When Ag$_2$NaK$_3$Sb$_2$ (No. 6) is calculated with r2SCAN+rVV10, the electrons per atom (filled shells, K 3p) is 6.0, the band centre from the valence band top (filled shells, K 3p) is -14.45 eV, the electrons per atom (filled shells, Ag 4d) is 9.9, the band centre from the valence band top (filled shells, Ag 4d) is -4.00 eV, the electrons per atom (filled shells, Sb 5s) is 1.7 and the band centre from the valence band top (filled shells, Sb 5s) is -8.25 eV.
We ran r2SCAN+rVV10 on Bi$_3$HfLa (No. 57) and found that its volume is 30.1 Å³ per atom.
We ran r2SCAN+rVV10 on Ti$_4$VNbSi$_2$C$_8$ (No. 6) and found that its density of states within about 0.4 eV of the Fermi level is 0.323 states/eV per atom.
We ran r2SCAN+rVV10 on the Al-terminated aluminium diboride-type aluminum diboride (0001)–CuZn (110) interface and found that its work of separation is 2.57 J/m², its work of adhesion (at most twice the metal's surface energy) is 2.57 J/m², its contact angle is 54 degrees and its spacing is 1.96 Å.
When Cd2Si (Fm-3m) is calculated with DFT-HSE06, the theoretical band gap is 0.00 eV.
When Bi$_3$AgPd$_4$Sr$_2$ (No. 115) is calculated with r2SCAN+rVV10, the nearest neighbours (Pd–Bi) is 2.66 Å, the nearest neighbours (Pd–Ag) is 2.70 Å and the nearest neighbours (Sr–Pd) is 3.56 Å.
When ZrHfSi (No. 194) is calculated with DFT-r2SCAN, the resistivity from phonons at 300 K (in the basal plane) is 60.63 μΩ cm, the resistivity from phonons at 300 K (along c) is 17.95 μΩ cm, the electron-phonon coupling constant λ is 0.198 and the electrons' mean free path at 300 K is 10.48 nm.
When Al$_3$In$_5$N$_8$ (No. 8) is calculated with DFT-r2SCAN, the lowest optical phonon at the zone centre (negative if imaginary) is 72.08 cm⁻¹.
When Sn$_2$CaO$_5$ (No. 2) is calculated with DFT-HSE06, the electronic permittivity is 3.69, the refractive index is 1.92, the birefringence is 0.054, the reflectance below the gap is 0.099 and the electronic polarisability is 11.8 Å³ per formula unit.
We ran DFT-r2SCAN on BaRh2O4 (Fd-3m) and found that its density is 6.96 g/cm³, its energy above competing phases is 97 meV/atom and its cohesive energy is 4.93 eV/atom.
When ThInY$_2$N$_2$ (No. 194) is calculated with DFT-PBEsol, the bulk modulus is 107 GPa.
We ran r2SCAN shifted to the HSE06 gap on Ag5Hg4P8Cl5 (C2/m) and found that its theoretical onset above band gap is 0.59 eV, its onset of direct absorption at 10 per μm is 3.05 eV, its direct absorption at 589 nm is 0.00 per μm and its efficiency of an ideal solar cell 0.5 μm thick by direct absorption is 9.7 %.